Computed values

Compound & Functional & Remark & Result \\
\hline
Pm-3m NbRh3(110) on P-3m1 Ge2Sb2Te5(0001) & r2SCAN+rVV10 & this method failed a lab check: work of separation & work of separation W$_{sep}$ 2.95 J m⁻² \\
cubic CuAu$_{3}$(100) covered by cubic Cu(100) & r2SCAN+rVV10 & - & work of separation W$_{sep}$ 3.21 J m⁻²; smallest cross-interface atomic separation 2.45 angstrom; contact potential difference V$_{CPD}$ -0.345 eV \\
cubic InAs(110) covered by cubic BN(110) & r2SCAN+rVV10 & - & work of separation W$_{sep}$ 0.393 J m⁻²; smallest cross-interface atomic separation 2.29 angstrom; interfacial dipole shift 0.856 eV \\
trigonal Ba$_{3}$MgNb$_{2}$O$_{9}$(01-11) covered by orthorhombic BaTiO$_{3}$(100) & r2SCAN+rVV10 & - & work of separation W$_{sep}$ 2.87 J m⁻²; smallest cross-interface atomic separation 1.85 angstrom; interfacial dipole shift 2.98 eV \\
Ca(111) on top of Nb-terminated Nb$_{2}$AlC(0001) (211 MAX structure) & r2SCAN+rVV10 & - & work of separation W$_{sep}$ 2.20 J m⁻²; W$_{adh}$ (upper limit 2 × metal surface energy) 1.12 J m⁻²; contact angle (CA) 0 deg; interfacial distance 2.86 angstrom \\
Au(001) on top of BeO(11−20) (wurtzite structure) & r2SCAN+rVV10 & this method failed a lab check: a work of adhesion's change between two substrates & work of separation W$_{sep}$ 0.55 J m⁻²; W$_{adh}$ (upper limit 2 × metal surface energy) 0.55 J m⁻²; contact angle (CA) 127 deg \\
Fm-3m Al(110) on Pmn21 Te2SO7(110), fit 3 & r2SCAN+rVV10 & this method failed a lab check: work of separation & work of separation W$_{sep}$ 1.93 J m⁻² \\
hexagonal MoTe$_{2}$(0001) covered by cubic ZnRh$_{2}$O$_{4}$(111) & r2SCAN+rVV10 & - & work of separation W$_{sep}$ 1.02 J m⁻²; smallest cross-interface atomic separation 2.55 angstrom; interfacial dipole shift -0.0292 eV \\